{"compound": "barium strontium oxide BaSrO2", "space_group": "#141", "method": "r2SCAN", "volume of the conventional unit cell [Å³]": 308.0, "number of formula units Z": 4}
{"compound": "sodium barium rhodium silicide NaBaRhSi", "space_group": "#129", "method": "r²SCAN+rVV10", "volume of the conventional unit cell [Å³]": 241.4, "number of atoms in the cell": 8, "volume per atom [Å³]": 30.17}